First-principles data

KCuZrS₃ (Cmcm, #63), N atom occupying a S lattice site (N_S), 8f site, fractional coordinates 0, 0.38, 0.55 by DD-RSH-CAM (remark: further charges may be stable) => transition level above valence band (+1/-1) 0.39 eV, transition level below conduction band (+1/-1) 1.51 eV
LaCuSe2 (P21/c), Mg on Cu's site by r2SCAN with HSE06 band edges (remark: further charges may be stable) => transition level above valence band (+1/0) 1.71 eV, transition level below conduction band (+1/0) 0.02 eV
cubic In₂O₃, C–W defect pair (C_O–W_In) by PBE0 (remark: C_O–W_In(+7) has rearranged away from the named sites; the host may rearrange around C_O–W_In(+7); C_O–W_In(+7) may not be converged; C_O–W_In(+6) has rearranged away from the named sites; the host may rearrange around C_O–W_In(+6); C_O–W_In(+6) may not be converged; a level of C_O–W_In may be missing) => transition level above valence band (+7/+6) 1.47 eV
InGaZnO₄ (P2/m, #10), Al–vacancy defect pair (Al_Ga–v_Zn), ordered alloy phase by r2SCAN (remark: the host may rearrange around Al_Ga–v_Zn(+1); a lower state of Al_Ga–v_Zn(+1) may be missing; Al_Ga–v_Zn can rearrange into a lower defect) => transition level above valence band (+1/-2) 0.21 eV
CaBi₄O₉ (P2/c, #13), H interstitial (Hᵢ) by r2SCAN with HSE06 band edges (remark: further charges may be stable) => transition level above valence band (+1/-1) 1.44 eV, transition level below conduction band (+1/-1) 0.75 eV
Mg₂SiO₄ (Cmc2₁, #36), Si self-interstitial (Siᵢ) by HSE06 (remark: further charges may be stable) => transition level above valence band (+4/+2) 2.72 eV, transition level below conduction band (+4/+2) 4.03 eV, transition level above valence band (+2/0) 4.77 eV, transition level below conduction band (+2/0) 1.97 eV
ordered Ga₀.₂₅Al₀.₇₅N (P-43m, #215), Ga vacancy defect (v_Ga) by r2SCAN with HSE06 band edges => transition level above valence band (-2/-3) 3.54 eV, transition level below conduction band (-2/-3) 1.09 eV
BiGa₂S₄ (P4/nnc, #126), S vacancy defect (v_S) by HSE06 => transition level above valence band (+2/0) 1.44 eV, transition level below conduction band (+2/0) 1.86 eV, transition level above valence band (0/-2) 2.33 eV, transition level below conduction band (0/-2) 0.97 eV
double perovskite Ba₂InNbO₆, O vacancy defect (v_O) by r2SCAN with HSE06 band edges (remark: further charges may be stable) => transition level above valence band (-1/-2) 4.74 eV
CuGaOS (P2₁/c, #14), H interstitial (Hᵢ) by HSE06 => transition level above valence band (+1/-1) 0.78 eV, transition level below conduction band (+1/-1) 0.55 eV
Al₄CO₄ (Cmc2₁, #36), Al vacancy defect (v_Al), 8b site (0.23, 0.34, 0.79) by r2SCAN with HSE06 band edges (remark: further charges may be stable) => transition level above valence band (+3/+2) 0.72 eV, transition level below conduction band (+3/+2) 4.46 eV, transition level above valence band (+2/+1) 1.17 eV, transition level below conduction band (+2/+1) 4.02 eV, transition level above valence band (+1/-1) 2.23 eV, transition level below conduction band (+1/-1) 2.96 eV
amorphous SnO2, As on Sn's site, mean over sites by HSE06 (remark: this method failed its lab check; a learned potential made the glass; often metastable) => transition level above valence band (+1/0) 3.30 eV, transition level below conduction band (+1/0) -0.97 eV, transition level above valence band (0/-1) 2.12 eV, transition level below conduction band (0/-1) 0.21 eV, transition level above valence band (+1/-1) 2.72 eV, transition level below conduction band (+1/-1) -0.41 eV
α-GeS, H interstitial (Hᵢ) by r2SCAN+rVV10 with HSE06 band edges (remark: further charges may be stable) => transition level above valence band (+1/-1) 1.02 eV, transition level below conduction band (+1/-1) 0.67 eV
Ba₃SiO₅ (I4/mcm, #140), O self-interstitial (Oᵢ) by DD-RSH-CAM (remark: further charges may be stable) => transition level above valence band (0/-2) 3.86 eV, transition level below conduction band (0/-2) 2.67 eV
Bi₂In₄S₉ (P-3c1, #165), S vacancy defect (v_S), Wyckoff site 12g, x = 0.03, y = 0.38, z = 0.92 by HSE06 => transition level above valence band (+2/0) 1.39 eV, transition level below conduction band (+2/0) 0.56 eV, transition level above valence band (0/-2) 1.57 eV, transition level below conduction band (0/-2) 0.38 eV
BaMg5Bi4 (P-3m1), interstitial Ba by r2SCAN+rVV10 with HSE06 band edges (remark: further charges may be stable) => transition level above valence band (+2/+1) 0.56 eV, transition level below conduction band (+2/+1) 0.03 eV, transition level above valence band (+1/0) 0.58 eV, transition level below conduction band (+1/0) 0.01 eV